DFT results

- InMg2Sc (Amm2, no. 38): r2SCAN meta-GGA energy above hull 29 meV/atom, cohesive energy 2.73 eV/atom, states at Fermi level 0.42 per eV per atom, unenhanced Sommerfeld coefficient 3.96 mJ/(mol K²), density 3.88 g/cm³
- Au3Pd4Sb (I4/mmm, no. 139): r2SCAN meta-GGA energy above hull 40 meV/atom, cohesive energy 3.87 eV/atom, states at Fermi level 0.33 per eV per atom, unenhanced Sommerfeld coefficient 6.32 mJ/(mol K²), density 14.2 g/cm³, formation energy with spin-orbit coupling -0.220 eV/atom
- Pt3Pu2Si5 (Ibam, no. 72): r2SCAN meta-GGA energy above hull 0.0 meV/atom, cohesive energy 5.62 eV/atom, states at Fermi level 0.49 per eV per atom, unenhanced Sommerfeld coefficient 11.5 mJ/(mol K²), density 11.65 g/cm³, formation energy with spin-orbit coupling -0.918 eV/atom
- Ag4Au4Ga (I4/mmm): r2SCAN meta-GGA energy above hull 48 meV/atom, cohesive energy 3.17 eV/atom, states at Fermi level 0.25 per eV per atom, unenhanced Sommerfeld coefficient 5.31 mJ/(mol K²), density 13.83 g/cm³, formation energy with spin-orbit coupling -0.056 eV/atom